At the spin-polarised G0W0@r2SCAN level, MnO2 (space group I4/m) (start: r²SCAN) shows a margin from the conduction edge up to the lowest empty d level by G0W0 from r2SCAN of 0.00 eV. According to spin-polarised G0W0@r2SCAN, O4 Sb1 V1 (space group I4₁md, No. 109) (start: r²SCAN) has a margin from the conduction edge up to the lowest empty d level by G0W0 from r2SCAN of 0.56 eV.